When ScCdBaF7 (Cmcm, #63) is calculated with r2SCAN, the field gradient Vzz (Sc) is 0.79 ×10²¹ V/m², the field gradient's asymmetry (Sc) is 0.92, the quadrupole coupling size (Sc) is 4.18 MHz and the highest NQR line (Sc) is 0.814 MHz.
We ran r2SCAN on RhNi2P (Cmcm, #63) and found that its field gradient Vzz (Ni) is -3.11 ×10²¹ V/m², its field gradient's asymmetry (Ni) is 0.57, its quadrupole coupling size (Ni) is 12.2 MHz, its highest NQR line (Ni) is 6.40 MHz, its field gradient Vzz (Rh) is -5.08 ×10²¹ V/m² and its field gradient's asymmetry (Rh) is 0.53.